DFT results

Task: estimate the HSE06 hybrid DFT result for the hafnium–germanium complex (Hf<sub>Y</sub>–Ge<sub>Y</sub>) in cubic yttrium sesquioxide (remark: shallow levels aren't counted).
Answer: most positive stable charge state 2 e and lowest stable charge state -2 e

Q: What does HSE06 hybrid DFT give for O on As's site next to Sn on Ga's site in zinc-blende GaAs (F-43m) (remark: shallow levels aren't counted)?
A: The most positive stable charge state is 2 e and the lowest stable charge state is 0 e.